| Crystal | Symmetry | System | Method | Calculated smallest direct gap [eV] | experiment |
|---|---|---|---|---|---|
| ZrCs2Br5I | I4mm | +0.8% isotropic strain within the (100) plane | PBEsol | 2.265 | - |
| HgRbSbSe3 | P21/c | (001)-oriented surface, d_slab = 8.4 Å | HISS | 2.710 | - |
| tetragonal Zn3P2 | - | - | HSE06 | 1.205 | band gap 1.5 eV (300 K, direct) |
| LaZrPO6 | P312 | - | HSE06 | 4.707 | - |